At the PBEsol+DMFT level, CoFe<sub>2</sub>Ge<sub>8</sub>Ni (Immm, orthorhombic) (biaxially strained by +1.6% in the (010) plane, cell otherwise fixed) shows a Sommerfeld constant of 32.39 mJ/(mol K²).